HSE predicts that the manganese gallium vanadium selenide Mn3GaVSe8 (space group R3m, #160) ((0001) biaxial strain, ε = +1%) (remark: doubtful) has a net magnetic moment μ of 0.5 μB/atom.
r2SCAN+rVV10 gives Y6PoO12 (space group R-3, #148) a net magnetic moment μ of 0.0 μB/atom.
r²SCAN gives intermetallic Ni7CoIn4 (space group P-6m2, #187) a net magnetic moment μ of 0.2 μB/atom.
r²SCAN gives double perovskite Sr2YIrO6 (space group P2_1/c, #14) a net magnetic moment μ of 0.2 μB/atom.